Simulation summary

* Sr2Pt7In12 [P-6]: r2SCAN meta-GGA shortest Pt–In bond length 2.70 angstrom, shortest Sr–Pt bond length 3.43 angstrom, shortest Sr–In bond length 3.45 angstrom
* Ru2Mg2O7 [I4_122, #98]: r2SCAN meta-GGA atomic volume 11.1 Å3/atom
* Y5AlSn2 [I4/mcm]: r2SCAN meta-GGA shortest Y–Sn bond length 3.08 angstrom, shortest Y–Al bond length 3.33 angstrom
* Pd3La2Si5 [Ibam, #72]: r2SCAN meta-GGA volume-normalized absorption cross section of a small nanosphere in water (400–700 nm) 15 μm²/μm³, volume-normalized absorption cross section of a small nanosphere in water (700–1350 nm) 6.3 μm²/μm³
* Rb2SnVI6 [Fm-3m]: r2SCAN+U+rVV10 V-projected spin moment magnitude from a calculation with spin-orbit coupling 2.71 μ_B
* CaSn0.625Zr0.375O3 [Pnma, #62], random alloy: r2SCAN meta-GGA alloy formation energy relative to the end members -3.2 meV atom⁻¹, interaction parameter Ω -0.069 eV per shared site, mass per unit volume 5.19 g/cm^3, volume in excess of the Vegard's law prediction 0.1 %
* SnCs2Se3 [C2/m, #12]: r2SCAN+rVV10 B/G ratio 2.94, longitudinal wave velocity 2.21 km/s, transverse acoustic velocity 1.07 km/s, Debye sound velocity vD 1.20 km/s, Debye temperature θD 105 K, minimum phonon thermal conductivity 0.21 W m⁻¹ K⁻¹
* CsVSbI6 [P312]: r2SCAN+U+rVV10 energy above the hull (EAH) 72 meV atom⁻¹, mass per unit volume 4.20 g/cm^3, ΔHf (incl. SOC) -0.761 eV atom⁻¹
* Ag2La4O [I4/mmm, #139]: r2SCAN meta-GGA (remark: metallic, and in good metals electrons carry most of the heat) B/G ratio 3.22, longitudinal wave velocity 3.59 km/s, transverse acoustic velocity 1.68 km/s, Debye sound velocity vD 1.89 km/s, Debye temperature θD 187 K, minimum phonon thermal conductivity 0.42 W m⁻¹ K⁻¹
* cubic perovskite SrSiO3, C_O: r2SCAN with HSE06 band edges (remark: further charges may be stable) E_ZPL (hole capture, initial charge -1) 3.56 eV, Franck–Condon shift for hole capture at charge -1 1.07 eV, mean energy of the phonons coupled to hole capture by a centre of charge -1 80 meV, lower bound on the Huang–Rhys factor S for hole capture in charge state -1 13.4, classical nonradiative hole-trapping barrier (defect charge -1 before capture) 1.45 eV, emission peak energy for radiative hole capture in charge state -1 2.49 eV
* KC6O3NH2Cl2 [P-1]: r2SCAN + SOC undoped Seebeck coefficient along the best-conducting direction at 900 K 854 μV K⁻¹, 900 K undoped thermopower along the axis of second-highest σ 731 μV K⁻¹, thermopower S at 900 K (undoped, direction of third-highest electrical conductivity) -639 μV K⁻¹
* AlBiCa2O6 [P2_1/c, #14]: r2SCAN + SOC spin splitting ΔEVB 0.00 meV, spin-splitting parameter α of the valence band 0.00 eV Å, spin-orbit-induced spin splitting in the conduction band 0.00 meV, conduction-band spin-splitting coefficient α 0.00 eV Å
* Cd2Zn2Se3Te [C2], -1% biaxial strain in the (001) plane: vdW-DF-cx calculated band-gap energy 0.86 eV
* Cs2Pb3PoC2O6F2 [R3m, #160]: PBE0 calculated direct band gap 3.09 eV, mass per unit volume 5.76 g/cm^3
* Mg2Al4Si5O18 [Cccm], interstitial H: HSE06 hybrid DFT charge-state transition level (+1/−1) referenced to the VBM 4.77 eV, charge-state transition level (+1/−1) under the CBM 1.95 eV
* K3SbCl7 [Cm, #8]: r2SCAN+rVV10 energy above the hull (EAH) 82 meV atom⁻¹, cohesive energy 3.00 eV atom⁻¹, mass per unit volume 2.46 g/cm^3, ΔHf (incl. SOC) -1.657 eV atom⁻¹
* Sn5C4Ge [Cm, #8]: PET-OMAD-S (machine-learned potential) lowest optical-branch frequency at the BZ center (negative for an imaginary mode) 68.72 cm-1
* CdGeN2 [I-42d, #122], 300 K: r2SCAN meta-GGA 50% quantile of the κL-weighted phonon frequency distribution 53 cm-1, 90% quantile of the κL-weighted phonon frequency distribution 113 cm-1
* NiPtRuSi3 [R3m, #160]: DFT (PBEsol) density of states within about 0.2 eV of the Fermi energy 0.646 states/eV per atom, single-crystal elastic constant C11 165.1 GPa, single-crystal elastic constant C12 165.6 GPa, single-crystal elastic constant C13 131.9 GPa, single-crystal elastic constant C33 193.3 GPa, single-crystal elastic constant C44 66.50 GPa
* In3Al2P2As3 [Imm2], +4.5% shear strain between [100] and [001]: BLYP elastic strain energy 6.947 meV atom⁻¹, shear stress 1.798 GPa
* CuFe5P6O24 [R3, #146]: HSE06 hybrid DFT calculated direct band gap 2.14 eV
* Pu3KCs4O12 [Immm, #71]: r2SCAN meta-GGA saturation magnetization 0.098 T
* Pu2O2CN2 [P-3m1, #164]: r2SCAN meta-GGA average QTAIM atomic volume of Pu 18.8 Å3, average QTAIM atomic volume of C 8.1 Å3, average QTAIM atomic volume of O 13.1 Å3, average QTAIM atomic volume of N 17.6 Å3
* CaZnAl3 [I4mm], (110) surface: r2SCAN meta-GGA WF 3.87 eV